In2AlF5 (space group Cmcm) by r2SCAN+rVV10 => mean Bader effective charge QB of In 0.92 e, mean Bader effective charge QB of Al 2.63 e, mean Bader effective charge QB of F -0.89 e
LaHICl (space group P63mc) by r2SCAN+rVV10 => mean Bader effective charge QB of La 1.92 e, mean Bader effective charge QB of H -0.61 e, mean Bader effective charge QB of I -0.58 e, mean Bader effective charge QB of Cl -0.73 e
C15H12Ag2N4O6S (space group P-1) by r2SCAN+rVV10 => mean Bader effective charge QB of Ag 0.64 e, mean Bader effective charge QB of C 0.11 e, mean Bader effective charge QB of O -0.57 e, mean Bader effective charge QB of N -0.21 e, mean Bader effective charge QB of H 0.10 e, mean Bader effective charge QB of S 0.04 e
C18H14CuN8 (space group P-1) by r2SCAN+rVV10 => mean Bader effective charge QB of Cu 1.25 e, mean Bader effective charge QB of C 0.49 e, mean Bader effective charge QB of N -1.40 e, mean Bader effective charge QB of H 0.08 e
Ba4Ag2N (space group I4/mmm) by r²SCAN => mean Bader effective charge QB of Ba 1.16 e, mean Bader effective charge QB of Ag -1.39 e, mean Bader effective charge QB of N -1.87 e
CuFe2O2(PO4)2 (space group P21/c) by r2SCAN+U => mean Bader effective charge QB of Cu 1.41 e, mean Bader effective charge QB of Fe 2.04 e, mean Bader effective charge QB of P 3.89 e, mean Bader effective charge QB of O -1.33 e
stetindite (CeSiO4) by r²SCAN => mean Bader effective charge QB of Ce 2.52 e, mean Bader effective charge QB of Si 3.31 e, mean Bader effective charge QB of O -1.46 e
Mg2ZrIr (space group F-43m) by r²SCAN => mean Bader effective charge QB of Mg 1.49 e, mean Bader effective charge QB of Zr 1.15 e, mean Bader effective charge QB of Ir -4.13 e
RbCaCoH6 (space group F-43m) by r²SCAN => mean Bader effective charge QB of Rb 0.74 e, mean Bader effective charge QB of Ca 1.60 e, mean Bader effective charge QB of Co 0.40 e, mean Bader effective charge QB of H -0.46 e
alpha-C2H2O4 by r2SCAN+rVV10 => mean Bader effective charge QB of C 1.78 e, mean Bader effective charge QB of H 0.67 e, mean Bader effective charge QB of O -1.22 e
RbNaGa2Cl8 (space group R-3) by r2SCAN+rVV10 => mean Bader effective charge QB of Rb 0.89 e, mean Bader effective charge QB of Na 0.89 e, mean Bader effective charge QB of Ga 1.65 e, mean Bader effective charge QB of Cl -0.64 e
Cr4(P4O13)(PO4)(P2O7) (space group P-1) by r2SCAN+U => mean Bader effective charge QB of Cr 2.06 e, mean Bader effective charge QB of P 3.90 e, mean Bader effective charge QB of O -1.48 e
ZrTiF6 (space group R-3m) by r2SCAN+U => mean Bader effective charge QB of Zr 2.87 e, mean Bader effective charge QB of Ti 1.76 e, mean Bader effective charge QB of F -0.77 e
Ta2Zn3Al (space group P63/mmc) by r²SCAN => mean Bader effective charge QB of Ta 0.50 e, mean Bader effective charge QB of Zn -0.65 e, mean Bader effective charge QB of Al 0.96 e
Rb3TiOF5 (space group I4mm) by r²SCAN => mean Bader effective charge QB of Rb 0.91 e, mean Bader effective charge QB of Ti 2.40 e, mean Bader effective charge QB of O -1.12 e, mean Bader effective charge QB of F -0.80 e
Ag2In2GeS6 (space group Cc) by r²SCAN => mean Bader effective charge QB of Ag 0.47 e, mean Bader effective charge QB of In 1.35 e, mean Bader effective charge QB of Ge 1.45 e, mean Bader effective charge QB of S -0.85 e
KAg2InCl6 (space group R3) by r2SCAN+rVV10 => mean Bader effective charge QB of K 0.86 e, mean Bader effective charge QB of Ag 0.62 e, mean Bader effective charge QB of In 1.75 e, mean Bader effective charge QB of Cl -0.64 e
HfZrAl (space group P63/mmc) by r²SCAN => mean Bader effective charge QB of Hf 0.43 e, mean Bader effective charge QB of Zr 0.73 e, mean Bader effective charge QB of Al -1.16 e
Sc2RuP (space group Amm2) by r²SCAN => mean Bader effective charge QB of Sc 1.54 e, mean Bader effective charge QB of Ru -1.56 e, mean Bader effective charge QB of P -1.51 e
YMg2Pd2 (space group I4/mmm) by r²SCAN => mean Bader effective charge QB of Y 1.77 e, mean Bader effective charge QB of Mg 1.45 e, mean Bader effective charge QB of Pd -2.34 e
C34H32Cl4CuN6O2 (space group P-1) by r2SCAN+rVV10 => mean Bader effective charge QB of N -0.54 e, mean Bader effective charge QB of H 0.07 e, mean Bader effective charge QB of Cu 1.05 e, mean Bader effective charge QB of C 0.11 e, mean Bader effective charge QB of O -1.12 e, mean Bader effective charge QB of Cl -0.45 e
Mn2Co4GaAl (space group P4/mmm) by r²SCAN => mean Bader effective charge QB of Mn 0.49 e, mean Bader effective charge QB of Co -0.78 e, mean Bader effective charge QB of Ga 0.21 e, mean Bader effective charge QB of Al 1.94 e
HfTa3Cr8 (space group P3m1) by r²SCAN => mean Bader effective charge QB of Hf 1.36 e, mean Bader effective charge QB of Ta 0.65 e, mean Bader effective charge QB of Cr -0.41 e
Na2CoO3 (space group C2/m) by r2SCAN+U => mean Bader effective charge QB of Na 0.86 e, mean Bader effective charge QB of Co 1.63 e, mean Bader effective charge QB of O -1.12 e
BaCa2MgRh (space group P4/mmm) by r²SCAN => mean Bader effective charge QB of Ba 0.76 e, mean Bader effective charge QB of Ca 1.10 e, mean Bader effective charge QB of Mg 0.87 e, mean Bader effective charge QB of Rh -3.79 e
Na2AcNpO6 (space group P21/c) by r²SCAN => mean Bader effective charge QB of Na 0.88 e, mean Bader effective charge QB of Ac 2.32 e, mean Bader effective charge QB of Np 2.92 e, mean Bader effective charge QB of O -1.17 e
Y6Co2Te (space group Immm) by r²SCAN => mean Bader effective charge QB of Y 1.05 e, mean Bader effective charge QB of Co -2.22 e, mean Bader effective charge QB of Te -1.86 e
Ta4WMn (space group P4/mmm) by r²SCAN => mean Bader effective charge QB of Ta 0.36 e, mean Bader effective charge QB of W -0.76 e, mean Bader effective charge QB of Mn -0.68 e
PtAuZn (space group Amm2) by r²SCAN => mean Bader effective charge QB of Pt -0.44 e, mean Bader effective charge QB of Au -0.27 e, mean Bader effective charge QB of Zn 0.70 e
MoMn4Ga (space group F-43m) by r²SCAN => mean Bader effective charge QB of Mo 0.20 e, mean Bader effective charge QB of Mn -0.05 e, mean Bader effective charge QB of Ga 0.01 e
Tl3Sc3USe8 (space group R-3m) by r2SCAN+rVV10 => mean Bader effective charge QB of Tl 0.59 e, mean Bader effective charge QB of Sc 1.80 e, mean Bader effective charge QB of U 1.96 e, mean Bader effective charge QB of Se -1.14 e
LiPSeS2 (space group C2/m) by r²SCAN => mean Bader effective charge QB of Li 0.91 e, mean Bader effective charge QB of P 1.28 e, mean Bader effective charge QB of Se -0.25 e, mean Bader effective charge QB of S -0.97 e